Compound	Symmetry	Case	Method	Remark	Result	expt.
orthorhombic Co2Ni3 intermetallic	#43	-	r²SCAN	-	electronic DOS at the Fermi energy 1.03 per eV per atom	-
monoclinic DyMoO4F	#14	300 K	r²SCAN	-	lattice thermal conductivity 2.5 W/mK; κ_lat without phonon-isotope scattering 2.5 W/mK; lattice thermal conductivity at a grain size of 100 nm 1.9 W/mK; phonon thermal diffusivity 1.1 mm²/s; ρc_v 2.28 MJ/(m³ K); heat-capacity-weighted anharmonic linewidth-to-frequency ratio in percent 2.9	-
cubic potassium lithium iridium fluoride (K2LiIrF6)	#225	-	r²SCAN	-	modulus of rigidity 24.7 GPa; E-modulus 64.7 GPa; Poisson's ratio σ 0.31; D_calc 4.96 g/cm^3; bulk modulus (K) 56.5 GPa; universal anisotropy factor A_U 0.01	-
tetragonal silver gallium aluminum sulfide (Ag2GaAlS4)	#82	-	r²SCAN	-	shallow-donor binding energy in the hydrogenic effective-mass approximation 46.8 meV; donor Bohr radius 18.6 Å; static permittivity ε_s in the screened Coulomb potential of a point charge 8.3	-
rhombohedral RbRu(NH3)6(ClO4)2Cl2	#148	-	r²SCAN+rVV10	-	V_zz(Rb) 1.94 ×10²¹ V/m²; EFG asymmetry parameter η at the Rb site 0.00; absolute value of the nuclear quadrupole coupling constant of rubidium 6.26 MHz; position of the highest-frequency peak in the rubidium NQR spectrum 3.13 MHz; V_zz(Ru) 22.9 ×10²¹ V/m²; EFG asymmetry parameter η at the Ru site 0.00	-
CsAuSb2	C2/m	-	r²SCAN+rVV10	-	nearest-neighbour bond length d(Au–Sb) 2.65 Å; nearest-neighbour bond length d(Cs–Au) 3.58 Å	-
Na4Ce3ThS8	R-3m	-	r²SCAN	-	nearest-neighbour bond length d(Th–S) 2.82 Å; nearest-neighbour bond length d(Ce–S) 2.87 Å; nearest-neighbour bond length d(Na–S) 2.94 Å	-
cubic hafnium silicide (Hf3Si)	#221	-	HSEsol	-	⟨v_F⟩ 4.590 10⁵ m/s	-
monoclinic CdSnSiO5	#15	-	MACE-MPA-0 (machine-learned potential)	-	cell volume per atom 12.7 Å³ per atom	-
cubic scandium indium nitride (Sc6In2N)	#225	-	r²SCAN	-	11 component of the elastic stiffness tensor in Voigt notation 113 GPa; 12 component of the elastic stiffness tensor in Voigt notation 65.3 GPa; 44 component of the elastic stiffness tensor in Voigt notation 62.6 GPa	-
monoclinic tantalum chromium boride (Ta2Cr3B4)	#14	-	r²SCAN	-	formation energy per atom -0.61 eV/atom	-
monoclinic Sc3Zn4Ga2 intermetallic	#12	-	r²SCAN	-	11 component of the elastic stiffness tensor in Voigt notation 180 GPa; 12 component of the elastic stiffness tensor in Voigt notation 48.7 GPa; 13 component of the elastic stiffness tensor in Voigt notation 40.7 GPa; 22 component of the elastic stiffness tensor in Voigt notation 203 GPa; 23 component of the elastic stiffness tensor in Voigt notation 46.9 GPa; 33 component of the elastic stiffness tensor in Voigt notation 166 GPa	-
Hf3Ni4Sb4	I-42m	(100) surface, ending in 2 Ni over Hf3Sb4	r²SCAN	-	surface energy γ 1.66 J/m2	-
Ti3TaRu4	Pmmm	-	r²SCAN	metallic, and in good metals electrons carry most of the heat	κ_e (Wiedemann–Franz, 300 K) 58 W/mK; K/μ 2.02; speed of longitudinal sound waves 6.25 km/s; transverse speed of sound 3.41 km/s; mean sound speed 3.80 km/s; Debye temperature 462 K; minimum lattice thermal conductivity κ_min 1.2 W/mK	-
C4H3ClO4	P21/c	-	r²SCAN+rVV10	-	effective mass of electrons at an angle of 2° to [101] 5.5 m_0; m_e* at 27° from a 11 m_0; electron effective mass along [010] 14 m_0	-
cubic Ni3Li intermetallic	#221	-	LDA	doubtful	cell volume per atom 9.8 Å³ per atom	-
orthorhombic NaGaGeTe3	#63	-	r²SCAN+rVV10	-	absolute value of the nuclear quadrupole coupling constant of gallium 19.4 MHz; position of the highest-frequency peak in the gallium NQR spectrum 10.2 MHz; V_zz(Ge) 3.07 ×10²¹ V/m²; EFG asymmetry parameter η at the Ge site 0.22; absolute value of the nuclear quadrupole coupling constant of germanium 14.6 MHz; position of the highest-frequency peak in the germanium NQR spectrum 2.42 MHz	-
monoclinic cobalt iridium oxide (Co2IrO4)	#12	-	r²SCAN+U	-	cell volume per atom 11.3 Å³ per atom	-
orthorhombic SrZrO3 (101)/cubic SrTiO3 (100) interface, lattice match 2	-	-	HSE	this method missed its lab check	valence band offset E_v(SrZrO3) − E_v(SrTiO3) -0.41 eV; conduction band offset E_c(SrZrO3) − E_c(SrTiO3) 1.57 eV	the interface of SrZrO3 with SrTiO3: valence band offset = 0.5 eV (SrTiO3's edge is the higher)
cubic Ar (110)/cubic CdTe (110) stack	-	-	r²SCAN+rVV10	-	work per unit area to separate the interface into two free surfaces 0.09 J/m2; shortest interatomic distance across the interface 3.35 Å; potential step due to the interface dipole -0.24 eV	-
orthorhombic sodium aluminum telluride (NaAlTe2)	#23	-	r²SCAN	-	net spin moment 0.00 μB/atom	-
orthorhombic SrSb4Te6I2	#20	-	an independent-particle absorption spectrum (r²SCAN, shifted to HSE06's gap)	by direct transitions alone, 0.18 eV above the indirect gap	optical absorption edge taken at α = 1 μm⁻¹ 1.31 eV	-
tetragonal Sc5Ni2Ru intermetallic	#140	-	r²SCAN	-	interband contribution to ε_2 at 0.5 eV 76; interband contribution to ε_2 at 0.75 eV 50; interband contribution to ε_2 at 1 eV 36; interband contribution to ε_2 at 1.25 eV 26; interband contribution to ε_2 at 1.5 eV 22; interband contribution to ε_2 at 2 eV 22	-
orthorhombic ytterbium bromide (YbBr2)	#60	-	r²SCAN+rVV10 shifted to the HSE06 gap	-	RI (long-wavelength limit) 1.86; electronic part of the relative permittivity (ε_el) 3.44; refractive index n (λ = 589 nm) 1.91; birefringence Δn at long wavelengths 0.035; Δn at 589 nm 0.046; Abbe coefficient 18	-
hexagonal lithium thallium chromium oxide (LiTlCrO4)	#173	-	r²SCAN	-	modulus of rigidity 12.8 GPa; E-modulus 34.0 GPa; Poisson's ratio σ 0.32; D_calc 4.85 g/cm^3; bulk modulus (K) 31.4 GPa; universal anisotropy factor A_U 0.21	-
tetragonal NbMoAl6 intermetallic	#123	-1.5% [001] uniaxial strain	r²SCAN	-	average DOS within approximately ±0.2 eV of the Fermi level 0.434 states/eV per atom; E_strain 2.655 meV per atom; stress along the uniaxial loading direction (positive for tension) -3.692 GPa	-
tetragonal lutetium bismuth aluminum oxide (LuBiAl2O6)	#123	-	GGA-PBEsol	-	cell volume per atom 10.2 Å³ per atom	-
hexagonal niobium selenide (NbSe2)	#187	lead dopant on a niobium site (site 3 of 3), 1/12 substitution	SevenNet-l3i5 (machine-learned potential)	doubtful: it includes the strain energy of another functional's geometry	energy of substitution 3.07 eV	-
orthorhombic La3YbO4Se3	#38	-	r²SCAN	-	cell volume per atom 20.3 Å³ per atom	-
cubic Au (111)/cubic Sr3BiN (100) stack, lattice match 3	-	-	r²SCAN+rVV10	this method failed a lab check: work of separation	work per unit area to separate the interface into two free surfaces 1.23 J/m2	-
Al4Sb3As	P-43m	(210) surface, ending in Al over 2 Sb, from the bulk band edges	r²SCAN+rVV10	-	surface IP 4.98 eV	-
trigonal ScPd2AgGa2 intermetallic	#164	-	OFR2	doubtful: it includes the strain energy of another functional's geometry	formation energy per atom -0.60 eV/atom	-